P-type carriers in MgTeO3 (space group No. 62) was studied in HSE06+SOC, where its absolute Seebeck coefficient S(T = 600 K) at doping level N = 1e+18 cm⁻³ equals 765 μV/K, its absolute Seebeck coefficient S(T = 600 K) at doping level N = 1e+19 cm⁻³ equals 567 μV/K, its absolute Seebeck coefficient S(T = 600 K) at doping level N = 1e+20 cm⁻³ equals 369 μV/K and its absolute Seebeck coefficient S(T = 600 K) at doping level N = 1e+21 cm⁻³ equals 174 μV/K.
Within HSE06+SOC, p-type carriers in P2S7 (space group No. 14) is found to have an absolute Seebeck coefficient S(T = 600 K) at doping level N = 1e+18 cm⁻³ of 673 μV/K, an absolute Seebeck coefficient S(T = 600 K) at doping level N = 1e+19 cm⁻³ of 474 μV/K, an absolute Seebeck coefficient S(T = 600 K) at doping level N = 1e+20 cm⁻³ of 277 μV/K and an absolute Seebeck coefficient S(T = 600 K) at doping level N = 1e+21 cm⁻³ of 91 μV/K.
Within HSE06+SOC, p-type carriers in Ca3Ga2N4 (space group No. 15) is found to have an absolute Seebeck coefficient S(T = 600 K) at doping level N = 1e+18 cm⁻³ of 584 μV/K, an absolute Seebeck coefficient S(T = 600 K) at doping level N = 1e+19 cm⁻³ of 387 μV/K, an absolute Seebeck coefficient S(T = 600 K) at doping level N = 1e+20 cm⁻³ of 204 μV/K and an absolute Seebeck coefficient S(T = 600 K) at doping level N = 1e+21 cm⁻³ of 95 μV/K.
Within HSE06, electrons in Sm2O2(CN2) (space group P-3m1) is found to have an absolute Seebeck coefficient S(T = 600 K) at doping level N = 1e+18 cm⁻³ of -596 μV/K, an absolute Seebeck coefficient S(T = 600 K) at doping level N = 1e+19 cm⁻³ of -400 μV/K, an absolute Seebeck coefficient S(T = 600 K) at doping level N = 1e+20 cm⁻³ of -224 μV/K and an absolute Seebeck coefficient S(T = 600 K) at doping level N = 1e+21 cm⁻³ of -109 μV/K.
Electron transport in ZnInGaSe4 (space group No. 82) was studied in r2SCAN+SOC, where its absolute Seebeck coefficient S(T = 600 K) at doping level N = 1e+18 cm⁻³ equals -348 μV/K, its absolute Seebeck coefficient S(T = 600 K) at doping level N = 1e+19 cm⁻³ equals -166 μV/K and its absolute Seebeck coefficient S(T = 600 K) at doping level N = 1e+20 cm⁻³ equals -53 μV/K.
Within HSE06+SOC, p-type carriers in cubic perovskite RbMgF3 is found to have an absolute Seebeck coefficient S(T = 600 K) at doping level N = 1e+18 cm⁻³ of 890 μV/K, an absolute Seebeck coefficient S(T = 600 K) at doping level N = 1e+19 cm⁻³ of 691 μV/K, an absolute Seebeck coefficient S(T = 600 K) at doping level N = 1e+20 cm⁻³ of 493 μV/K and an absolute Seebeck coefficient S(T = 600 K) at doping level N = 1e+21 cm⁻³ of 297 μV/K.
Within r2SCAN+SOC, electron transport in TiIrZnAl (space group No. 216) (remark: The undoped crystal's own electrons and holes change the coefficient by 10 μV/K or more up to 10¹⁹ per cm³ at 600 K and up to 10²⁰ at 900 K, and the second set's often at heavier doping and lower temperature too. Those values, of which some even have their sign reversed, hang on the gap, and on giving electrons and holes the same relaxation time. HSE06 gives these bands a gap of 0.71 eV) is found to have an absolute Seebeck coefficient S(T = 600 K) at doping level N = 1e+18 cm⁻³ of 66 μV/K, an absolute Seebeck coefficient S(T = 600 K) at doping level N = 1e+19 cm⁻³ of -182 μV/K, an absolute Seebeck coefficient S(T = 600 K) at doping level N = 1e+20 cm⁻³ of -337 μV/K and an absolute Seebeck coefficient S(T = 600 K) at doping level N = 1e+21 cm⁻³ of -166 μV/K.
Within HSE06+SOC, electron transport in ordered ZnTe0.5Se0.5 (space group No. 8) is found to have an absolute Seebeck coefficient S(T = 600 K) at doping level N = 1e+18 cm⁻³ of -326 μV/K, an absolute Seebeck coefficient S(T = 600 K) at doping level N = 1e+19 cm⁻³ of -148 μV/K and an absolute Seebeck coefficient S(T = 600 K) at doping level N = 1e+20 cm⁻³ of -52 μV/K.
Electron transport in gamma-Ba4Ta2O9 (space group No. 176) was studied in HSE06+SOC, where its absolute Seebeck coefficient S(T = 600 K) at doping level N = 1e+18 cm⁻³ equals -680 μV/K, its absolute Seebeck coefficient S(T = 600 K) at doping level N = 1e+19 cm⁻³ equals -482 μV/K, its absolute Seebeck coefficient S(T = 600 K) at doping level N = 1e+20 cm⁻³ equals -286 μV/K and its absolute Seebeck coefficient S(T = 600 K) at doping level N = 1e+21 cm⁻³ equals -106 μV/K.